Computed values

| formula | symmetry | theory | remark | result |
|---|---|---|---|---|
| AuIn$_{18}$Sb$_{5}$S$_{36}$ | Pm | HSEsol | - | unit cell volume 1380 Å³; number of formula units Z 1 |
| HfTaSi | I4/mmm | r²SCAN | - | conventional cell volume 212.0 Å³; number of formula units Z 4 |
| CaGa$_{3}$Si | I4mm | PET-OMat-S (machine-learned potential) | - | unit cell volume 202.7 Å³; number of formula units Z 2 |
| GeNb$_{2}$GaSb$_{2}$ | P$\bar{4}$m2 | PET-OMat-S (machine-learned potential) | - | volume of the conventional unit cell 116.9 Å³; number of atoms in the cell 6; volume per atom 19.49 Å³ |
| P$_{2}$Ir$_{2}$O$_{7}$ | Fd$\bar{3}$m | r²SCAN | - | volume of the unit cell 933.3 Å³; number of atoms in the cell 88 |
| Ta$_{4}$WRu | P4/mmm | TPSS | - | unit cell volume 100.6 Å³; number of atoms in the cell 6; volume per atom 16.77 Å³ |
| zircon-type LuVO$_{4}$ | - | B3LYP+SOC | - | volume of the unit cell (Z = 4) 314.4 Å³ |
| Ca2Cd9Zn8 | R-3m | r²SCAN | - | unit cell volume (hexagonal axes) 1129 Å³; number of atoms in the cell 57; volume per atom 19.81 Å³ |
| TaNbC | P3m1 | PBEsol | - | volume of the conventional unit cell (Z = 1) 41.15 Å³; volume per atom 13.72 Å³ |
| ZrTaN2 | P4/mmm | r²SCAN | - | cell volume (Z = 1) 45.12 Å³; volume per atom 11.28 Å³ |
| Li$_{2}$AgSb | Amm2 | r²SCAN | - | cell volume 198.5 Å³; number of formula units Z 2 |
| Fe14O21·2H2O | C2 | r²SCAN+U+rVV10 | - | conventional cell volume 815.1 Å³; number of atoms in the cell 82; volume per atom 9.940 Å³ |
| Au$_{2}$Bi | Fd$\bar{3}$m | r²SCAN | - | unit-cell volume 517.0 Å³; number of formula units Z 8 |
| CrNi$_{8}$ | I4/mmm | MEAM (force field) | - | unit cell volume 198.2 Å³; number of atoms in the cell 18 |
| Cd$_{8}$SSe$_{7}$ | P3m1 | r²SCAN | - | unit cell volume 455.7 Å³; number of formula units Z 1 |
| ZrRuCoAl | Imm2 | PBEsol | - | volume of the conventional unit cell 114.3 Å³; number of formula units Z 2 |
| Nb$_{2}$MoPt | P4/mmm | PBEsol | - | cell volume (Z = 1) 65.42 Å³ |
| WTaS2Se2 | P-6m2 | optB88-vdW | - | volume of the unit cell (Z = 1) 123.6 Å³; volume per atom 20.60 Å³ |
| Ga | Cmce | PET-MAD-S 1.6 (machine-learned potential) | - | volume of the unit cell 153.4 Å³; number of atoms in the cell 8 |
| VMo$_{2}$Si$_{3}$C$_{6}$ | P3m1 | r²SCAN | - | conventional cell volume (12 atoms) 136.3 Å³; volume per atom 11.36 Å³ |
| AgAsO$_{3}$ | C2/c | r²SCAN | - | volume of the conventional unit cell (40 atoms) 572.0 Å³ |
| La$_{3}$Pt$_{2}$ | R$\bar{3}$ | r²SCAN+rVV10 | - | volume of the conventional unit cell (hexagonal axes, Z = 9) 1239 Å³ |
| Sr(SH)$_{2}$ | R$\bar{3}$m | r²SCAN | - | volume of the unit cell (hexagonal axes) 331.9 Å³; number of atoms in the cell 15; volume per atom 22.13 Å³ |
| KTaO$_{2}$ | P6$_{3}$/mmc | HSE06 | - | unit cell volume (Z = 2) 99.92 Å³ |
| Ta3NbO10 | Pm | PBEsol | - | unit-cell volume 243.1 Å³; number of formula units Z 1; volume per atom 17.37 Å³ |
| hexagonal GeO$_{2}$ | - | r²SCAN | - | conventional cell volume 122.3 Å³; number of formula units Z 3 |
| RbBaSbCl$_{6}$ | P312 | PET-OMAD-S+D3(BJ) (machine-learned potential) | doubtful: it relaxed to a cell whose proportions differ from the given one's by over 8% | volume of the unit cell 303.6 Å³; number of formula units Z 1 |
| BiMg$_{2}$VO$_{6}$ | Pnma | r²SCAN | - | unit cell volume (40 atoms) 528.0 Å³; volume per atom 13.20 Å³ |
| InB$_{3}$As$_{4}$ | P$\bar{4}$m2 | MACE-MPA-0 (machine-learned potential) | doubtful: it relaxed to a cell whose proportions differ from the given one's by over 8% | unit cell volume (Z = 1) 135.1 Å³ |
| SrAlSiH | P3m1 | PBE | - | unit cell volume (Z = 1) 76.86 Å³ |
| Ir$_{7}$WN$_{16}$ | P1 | r²SCAN | - | unit cell volume (Z = 1) 222.2 Å³ |
| MgSiO$_{3}$ | R32 | LDA | - | volume of the unit cell (hexagonal axes) 254.9 Å³; number of formula units Z 6; volume per atom 8.498 Å³ |